Within DFT (PBEsol), cubic Ba$_{3}$PbSe$_{4}$ in Pm-3m is found to have a ⟨ε$_{∞}$⟩ of 7.869, a static refractive index n(0) averaged over directions of 2.805 and a linear birefringence (e-ray index minus o-ray index) of 0.000.